Simulation summary

With PET-MAD-S 1.6 (machine-learned potential), we obtain for Ge1 N8 Pb3 Si2 [Pm] a unit cell volume (14 atoms) of 199.4 Å³ and a volume per atom of 14.24 Å³.

Calculations on Ag1 Ga1 Te3 Zn1 [Cm] with DFT (PBEsol) yield a unit cell volume of 350.7 Å³, a number of atoms in the cell of 12 and a volume per atom of 29.23 Å³.

Calculations on Bi2 O5 Si1 [Pnma] with DFT (r2SCAN) yield a unit cell volume (32 atoms) of 460.2 Å³.

With DFT (PBEsol), we obtain for AlSb2Se [P-1] a unit cell volume (8 atoms) of 212.5 Å³.

Calculations on Al3 Hf2 Zr2 [P6/mmm] with PET-OMat-S (machine-learned potential) yield a unit cell volume (7 atoms) of 136.5 Å³.

With DFT (r2SCAN), we obtain for C1 N3 Th4 [Pm-3m] a unit cell volume of 142.6 Å³, a number of atoms in the cell of 8 and a volume per atom of 17.83 Å³.

Calculations on AuCu3-type ScIn3 [Pm-3m] with LDA+U yield a unit cell volume (4 atoms) of 85.09 Å³.

Calculations on Li4Sr3Ti2N6 [C2/m] with DFT (r2SCAN) yield a unit cell volume (Z = 2) of 411.0 Å³.

Calculations on AgMg2AlTe4 [I-42m] with DFT (r2SCAN) yield a unit cell volume of 517.8 Å³ and a number of atoms in the cell of 16.

Calculations on Mo1 N1 Si1 W1 [Pmm2] with SevenNet-0 (machine-learned potential) yield a unit cell volume of 52.82 Å³, a number of formula units Z of 1 and a volume per atom of 13.21 Å³.

Calculations on O8 Sn1 Sr2 Ti2 [C2/m] with DFT (r2SCAN) yield a unit cell volume (Z = 2) of 362.4 Å³.

With DFT (r2SCAN), we obtain for Cu1 Ga1 Li2 [F-43m] a unit cell volume (16 atoms) of 211.8 Å³.

Calculations on Ag1 Li1 Nb2 O6 [R32] with PET-OMat-S (machine-learned potential) yield a unit cell volume (hexagonal axes) of 357.4 Å³ and a number of atoms in the cell of 30.

Calculations on S1 Te5 Zr3 [P3m1] with r2SCAN+D3(BJ) yield a unit cell volume (Z = 1) of 264.9 Å³.

With r2SCAN+rVV10, we obtain for Bi1 Ca1 I1 [P4/nmm] a unit cell volume of 193.5 Å³, a number of formula units Z of 2 and a volume per atom of 32.25 Å³.

With SevenNet-0 (machine-learned potential), we obtain for Ca1 O8 Ti4 [R-3m] a unit cell volume (hexagonal axes, Z = 3) of 523.6 Å³.

Calculations on Fe4 Li1 Mn1 O8 [C2/m] with r2SCAN+U yield a unit cell volume (28 atoms) of 290.1 Å³.

Calculations on Ir3 Si2 [P-3m1] with DFT (r2SCAN) yield a unit cell volume of 70.51 Å³ and a number of formula units Z of 1.

Calculations on anatase TiO2 [I41/amd] with CHGNet 0.3.0+D3(BJ) (machine-learned potential) yield a unit cell volume (12 atoms) of 137.6 Å³.

Calculations on Co3 Cu1 Mg2 [P6<sub>3</sub>/mmc] with DFT (PBE) yield a unit cell volume of 163.2 Å³ and a number of formula units Z of 2.

With r2SCAN+D3(BJ)-ATM, we obtain for 2H-GaP a unit cell volume of 80.16 Å³, a number of atoms in the cell of 4 and a volume per atom of 20.04 Å³.

With DFT (r2SCAN), we obtain for zincblende ZnS [F-43m] a unit cell volume (8 atoms) of 155.6 Å³.

With DFT (PBEsol), we obtain for Cd1 Mo1 O5 Sr2 [Immm] a unit cell volume (18 atoms) of 282.7 Å³ and a volume per atom of 15.71 Å³.

With r2SCAN+rVV10, we obtain for Co4 Cu1 Pd2 Te12 [P-31m] a unit cell volume of 423.5 Å³ and a number of formula units Z of 1.